First-principles data

Q: What does r²SCAN give for IrAl6Ge2 (space group P-62m)?
A: The unit cell volume (Z = 1) is 148.7 Å³.

Q: What does r²SCAN+rVV10 give for Ba2Sr2ZrW3O6N6 (space group Cc)?
A: The unit cell volume is 1113 Å³ and the number of atoms in the cell is 80.

Q: What does r²SCAN give for AsGa₂P (space group P3m1)?
A: The unit cell volume is 85.81 Å³ and the number of atoms in the cell is 4.

Task: estimate the HSE06+D3(BJ) result for Hf₆SeTe₃ (space group Amm2).
Answer: unit cell volume 443.1 Å³ and number of formula units Z 2

Task: estimate the r²SCAN+rVV10 result for F₄HgTaTi₄ (space group Cm).
Answer: unit cell volume (Z = 2) 298.2 Å³

Q: What does MACE-MPA-0 (machine-learned potential) give for LuAsO3 (space group R3m)?
A: The unit cell volume (hexagonal axes) is 249.0 Å³ and the number of atoms in the cell is 15.

Q: What does HSE give for CdCrIO₆ (space group P312) (remark: not the ground state)?
A: The unit cell volume is 109.4 Å³, the number of atoms in the cell is 9 and the volume per atom is 12.15 Å³.

Q: What does GGA-PBEsol give for Cu₃Sn (space group I4/mmm)?
A: The unit cell volume (Z = 2) is 110.3 Å³.

Q: What does r²SCAN give for MnN₄NiTi₂ (space group Pc)?
A: The unit cell volume (16 atoms) is 154.1 Å³.

Task: estimate the GGA-PBEsol result for Fe₆GaTa (space group P4/mmm).
Answer: unit cell volume 95.69 Å³, number of formula units Z 1 and volume per atom 11.96 Å³

Q: What does r²SCAN give for AlTi₂ (space group P6₃/mmc)?
A: The unit cell volume is 98.71 Å³, the number of atoms in the cell is 6 and the volume per atom is 16.45 Å³.

Task: estimate the r²SCAN+rVV10 result for PtTe2 (space group P-3m1).
Answer: unit cell volume (3 atoms) 74.97 Å³

Q: What does GGA-PBEsol give for MnNPSn (space group P3m1)?
A: The unit cell volume is 64.20 Å³ and the number of atoms in the cell is 4.

Task: estimate the r²SCAN result for AgBa₂Si (space group R3m).
Answer: unit cell volume (hexagonal axes) 497.3 Å³ and number of atoms in the cell 12

Q: What does vdW-DF2 give for Mo₂S₈TiW (space group P-6m2)?
A: The unit cell volume is 243.6 Å³ and the number of formula units Z is 1.

Task: estimate the r²SCAN+rVV10 result for ErRb₃S₆Sc₂ (space group C2/m).
Answer: unit cell volume 594.5 Å³, number of atoms in the cell 24 and volume per atom 24.77 Å³